the interface of SrSn0.25Hf0.75O3 with SrSn0.25Zr0.75O3 on a (001) SrSn0.25Hf0.75O3 substrate was studied in a dielectric-dependent hybrid + spin-orbit coupling (remark: this method failed a lab check: barrier for electrons), where its conduction-band edge of SrSn0.25Zr0.75O3 above that of SrSn0.25Hf0.75O3 equals -0.346 eV.